Simulation summary

- hexagonal Y<sub>5</sub>Ge<sub>3</sub>(10-10) grown on orthorhombic IrSi(101): r²SCAN+rVV10 separation work 3.53 J m⁻², shortest film–substrate distance 2.83 Å, Φ(Y<sub>5</sub>Ge<sub>3</sub>) − Φ(IrSi) -2.16 eV
- monoclinic Al1 In3 N4 (Pm), neutral v<sub>In</sub> defect (site 6 of 6), relative to the pure elements, supercell of 32 atoms: MS-B86bl (remark: doubtful: it includes the strain energy of another functional's geometry) formation energy E<sub>f</sub> 5.21 eV
- BiZn2ScO6 (R3): r2SCAN volume 11.7 Å³ per atom
- RbAsF6 (R-3m): r2SCAN calculated direct band gap 6.69 eV
- tetragonal Co1 N2 Sr2 (I4/mmm): r2SCAN net magnetization 0.00 μB/atom
- rhombohedral Ca2 O8 Pt3 (R-3m), La<sub>Ca</sub> defect: r²SCAN with HSE06 band edges (remark: further charges may be stable) ε(+/0) − E<sub>v</sub> 1.94 eV, E<sub>c</sub> − ε(+/0) 0.97 eV
- orthorhombic Al1 Mg1 Ni2 Y8 (Imm2): r2SCAN average partial charge on yttrium by Bader partitioning 1.00 e, average partial charge on magnesium by Bader partitioning -0.49 e, average partial charge on nickel by Bader partitioning -2.49 e, average partial charge on aluminum by Bader partitioning -2.31 e
- monoclinic Cl4 K1 Sb1 (C2/c): HSE06 calculated band gap 3.53 eV
- orthorhombic Ga1 In1 S3 (Cmc2<sub>1</sub>), at 600 kelvin: r²SCAN+rVV10 lattice heat conductivity 2.7 W/(m·K), lattice thermal conductivity without isotope scattering 2.7 W/(m·K), lattice thermal conductivity at a crystallite size of 100 nm 1.7 W/(m·K), thermal diffusivity of the lattice 1.5 mm²/s, isochoric heat capacity Cv 1.81 MJ/(m³ K), specific-heat-weighted anharmonic phonon linewidth in percent of frequency 4.5
- hexagonal Sn2 Zn1 Zr6 (P-62m): r2SCAN position of the reflectivity dip 440 nm, reflectance at the dip 41 %
- monoclinic Br2 Ga2 I2 Pb1 (C2/m): r²SCAN+rVV10 electric field gradient (EFG) V<sub>zz</sub> at lead nuclei 10.1 ×10²¹ V/m², electric field gradient asymmetry η at the lead nucleus 0.29, electric field gradient (EFG) V<sub>zz</sub> at gallium nuclei -1.88 ×10²¹ V/m², electric field gradient asymmetry η at the gallium nucleus 0.32, abs(C<sub>Q</sub>) for Ga 7.78 MHz, highest Ga NQR frequency 3.96 MHz
- orthorhombic Ge1 Rh1 Sm1 (Pnma): r2SCAN electric field gradient (EFG) V<sub>zz</sub> at rhodium nuclei 4.65 ×10²¹ V/m², electric field gradient asymmetry η at the rhodium nucleus 0.38, electric field gradient (EFG) V<sub>zz</sub> at germanium nuclei 3.83 ×10²¹ V/m², electric field gradient asymmetry η at the germanium nucleus 0.07, abs(C<sub>Q</sub>) for Ge 18.2 MHz, highest Ge NQR frequency 3.03 MHz
- rhombohedral Ca3 Ge1 N3 (R-3): r2SCAN elastic constant C<sub>11</sub> 165 GPa, elastic constant C<sub>12</sub> 43.3 GPa, elastic constant C<sub>13</sub> 46.9 GPa, elastic constant C<sub>33</sub> 137 GPa, elastic constant C<sub>44</sub> 56.7 GPa, elastic constant C<sub>14</sub> -4.6 GPa
- tetragonal Ir9 Ni1 Ru2 (P4/mmm): r2SCAN magnetisation μ<sub>0M</sub> 0.044 T, spin polarisation P(E<sub>F</sub>) 10 %
- trigonal K3 O8 V3 (P-3m1): r²SCAN+U linear strain along a (%) per 1% increase in volume 0.25, Δc/c (%) per 1% ΔV/V 0.49
- In<sub>0.1875</sub>Al<sub>0.625</sub>Ga<sub>0.1875</sub>N/GaN heterojunction grown on GaN(0001): HSE06 + SOC calculated energy gap of In<sub>0.1875</sub>Al<sub>0.625</sub>Ga<sub>0.1875</sub>N 3.66 eV, calculated energy gap of GaN 3.22 eV
- rhombohedral Ba2 O12 Pt3 Rh1 (R-3m): HSE06 calculated spin-resolved band gap (one channel) 3.88 eV
- RhPdPt2 (R-3m): r2SCAN plasma energy ħω_p 6.97 eV, root-mean-square Fermi velocity 4.89 ×10⁵ m/s, resistivity–mean free path product (ρλ) 5.79 ×10⁻¹⁶ Ω m², smallest intraband plasma frequency 5.75 eV, largest intraband plasma frequency 7.51 eV, ρλ along the most favorable axis 4.94 ×10⁻¹⁶ Ω m²
- orthorhombic Ag1 Al1 La2 (Pmm2): r2SCAN reflectance at 450 nm 55 %, reflectance at 550 nm 63 %, reflectance at 633 nm 61 %, reflectance at 650 nm 62 %
- monoclinic C<sub>12</sub>H<sub>16</sub>CaK<sub>2</sub>N<sub>12</sub>O<sub>16</sub> (C2/m), S<sub>N</sub> defect, Wyckoff position 4g (0, 0.15, 0): DD-RSH-CAM ε(+/-) − E<sub>v</sub> 5.55 eV, E<sub>c</sub> − ε(+/-) 3.23 eV
- monoclinic Cd1 F8 Mo1 Na2 (C2/m): r²SCAN+U hole eff. mass (b direction) 22 m_e
- rhombohedral Hg4 Mg1 Te5 (R3m): PET-MAD-S 1.6 (machine-learned potential) elastic constant C<sub>44</sub> 8.17 GPa, Poisson's ratio ν<sub>H</sub> in the Hill approximation 0.384, polycrystalline longitudinal sound velocity 2.698 km s⁻¹, S-wave velocity of the polycrystalline material 1.173 km s⁻¹, Debye temperature Θ<sub>D</sub> from the average sound velocity 120.4 K
- orthorhombic ScGe(111) grown on hexagonal CrSi<sub>2</sub>(10-10): r²SCAN+rVV10 shortest film–substrate distance 2.38 Å
- orthorhombic Pt1 Sn2 Sr1 (Cmcm): r2SCAN position of the reflectivity dip 620 nm, reflectance at the dip 42 %
- Ag2CuCl2F (Cmc21): r²SCAN+rVV10 hull distance 97 meV per atom, atomization energy per atom 3.15 eV atom⁻¹, density 5.72 g/cm^3
- orthorhombic Mo2 Nb2 Ta1 (Cmcm): r2SCAN reflectance at 450 nm 57 %, reflectance at 550 nm 57 %, reflectance at 633 nm 60 %, reflectance at 650 nm 61 %
- Ba3Zn2As2P2 (C2/m): r²SCAN+rVV10 lightness (L*) 68, a* coordinate in CIELAB color space -1, CIE b* -3, metric chroma C*<sub>ab</sub> 3
- tetragonal Nb3 W5 (P4/mmm): WC N(E) within ~0.2 eV of E<sub>F</sub> 0.491 states/eV per atom
- tetragonal Bi1 Ge1 Ta1 (P4/nmm), lattice parameters set to TaGeSb values: SCAN N(E) within ~0.2 eV of E<sub>F</sub> 0.283 states/eV per atom
- Cu2ZnGeS3Te (Cm), +4.5% shear strain between [001] and [010]: r2SCAN lowest optical phonon frequency at Γ (imaginary shown as negative) 70.77 cm-1
- cubic Al1 Co1 Cu1 Ni1 (F-43m), Ge<sub>Al</sub> defect, 1 of 8 replaced: r2SCAN lattice parameter along the a axis 5.629 Å, average nearest-neighbor distance at the 8-coordinate dopant site 2.408 Å, relative change in mean atomic volume 0.060 %
- La3PSe2 (C2/c): r²SCAN+rVV10 barycentre of the filled part of the Se 4p band referenced to the Fermi energy -4.30 eV